Compound, Space group, Functional, Remark, Result
TiMoN2, Cc, r²SCAN, -, unit cell volume (32 atoms) 317.2 Å³; volume per atom 9.914 Å³
RhSn2, "I4/mcm, #140", r²SCAN, -, unit cell volume (Z = 4) 237.3 Å³
In4Al2N3Sb3, "P3m1, #156", MACE-MPA-0 (machine-learned potential), -, conventional cell volume 274.8 Å³; number of formula units Z 1
ordered ZnS0.5Se0.5, "Cm, #8", GGA-PBE, -, cell volume 524.9 Å³; number of atoms in the cell 24
In3AsS3, Cm, MACE-MPA-0+D3(BJ) (machine-learned potential), -, unit cell volume (14 atoms) 383.1 Å³
Ta5Re2Se2, I4/mmm, rev-vdW-DF2, -, unit-cell volume (18 atoms) 324.2 Å³
NpRh2GaSi, "P4/nmm, #129", r²SCAN, -, cell volume V 173.1 Å³; number of atoms in the cell 10
Ru2GaAl, P4/mmm, GGA-PBEsol, -, unit cell volume 53.09 Å³; number of formula units Z 1
NbAs, I41md, HSE03, -, unit cell volume (8 atoms) 138.4 Å³
Mg5NiO6, "C2/m, #12", r²SCAN, -, unit cell volume (24 atoms) 221.6 Å³
InBr3, "C2/m, #12", optB88-vdW, -, unit cell volume 505.4 Å³; number of formula units Z 4
TlNiF6, "P-1, #2", r²SCAN+U, -, cell volume (Z = 1) 102.6 Å³
ordered Cd0.5Zn0.5PtF6, "P-1, #2", GGA-PBE, -, volume of the conventional unit cell 224.7 Å³; number of atoms in the cell 16
epsilon-Ti2N, P42/mnm, MACE-MPA-0 (machine-learned potential), -, conventional cell volume (Z = 2) 73.86 Å³
Mg4RhPd2Ag, R-3m, SevenNet-0 (machine-learned potential), -, unit cell volume (hexagonal axes) 396.1 Å³; number of atoms in the cell 24; volume per atom 16.50 Å³
ordered Sb2Se1.5Te1.5, "C2/m, #12", GGA-PBE, -, cell volume V (20 atoms) 638.2 Å³
KInSe2, I-42d, r²SCAN, -, unit cell volume (Z = 4) 523.9 Å³
Sn5Si2Ge, I-42m, PET-MAD-S 1.6 (machine-learned potential), -, unit cell volume 474.3 Å³; number of formula units Z 2
IrRhIn4, P4/mmm, r²SCAN, -, unit cell volume 127.7 Å³; number of atoms in the cell 6; volume per atom 21.28 Å³
PdNi7Si8, "Cm, #8", GGA-PBEsol, -, unit cell volume (32 atoms) 389.8 Å³
Ti3ZnCu2Ga6, "C2/m, #12", PET-OMat-S (machine-learned potential), -, cell volume V (24 atoms) 356.7 Å³
CoNi3Si4, "Pm, #6", GGA-PBE, -, unit cell volume 96.77 Å³; number of atoms in the cell 8
NbCo, "P2/m, #10", r²SCAN, -, conventional cell volume 83.40 Å³; number of atoms in the cell 6; volume per atom 13.90 Å³
Cs2ThI6, "Fm-3m, #225", HSE, -, unit cell volume (Z = 4) 1853 Å³
Mg4PdAg, P4/mmm, MACE-MPA-0 (machine-learned potential), doubtful: it relaxed to a cell whose proportions differ from the given one's by over 8%, unit cell volume (Z = 1) 112.9 Å³
Li2RhBi, "F-43m, #216", r²SCAN+rVV10, -, unit cell volume 258.2 Å³; number of atoms in the cell 16
AgInSiS4, "I-4, #82", HSE, -, volume of the unit cell 342.4 Å³; number of atoms in the cell 14; volume per atom 24.46 Å³
NbIrGa, F-43m, GGA-PBE, -, conventional cell volume 220.9 Å³; number of formula units Z 4
Ag3Fe(CN)6, "P-31m, #162", r²SCAN, -, cell volume (16 atoms) 287.5 Å³; volume per atom 17.97 Å³
BaIn, "P-1, #2", SevenNet-0 (machine-learned potential), -, cell volume V (8 atoms) 317.0 Å³
wurtzite InSb, P63mc, GGA-PBE, -, unit cell volume 146.1 Å³; number of atoms in the cell 4; volume per atom 36.52 Å³
InGa2P2Sb, "Imm2, #44", HSE, -, cell volume V 297.0 Å³; number of atoms in the cell 12